With r²SCAN+U, we obtain for La2FeGeO6 in P-1 a 44 component of the elastic stiffness tensor in Voigt notation of 65.8 GPa, a 55 component of the elastic stiffness tensor in Voigt notation of 61.1 GPa, a 66 component of the elastic stiffness tensor in Voigt notation of 62.4 GPa, a 14 component of the elastic stiffness tensor in Voigt notation of -9.8 GPa, a 15 component of the elastic stiffness tensor in Voigt notation of -17.9 GPa and a 16 component of the elastic stiffness tensor in Voigt notation of 0.6 GPa.